At the SG4 level, KTe (Pbam, #55) (remark: doubtful) shows a mean high-frequency relative permittivity of 8.219 and a long-wavelength refractive index n∞ averaged over polarisation directions of 2.867.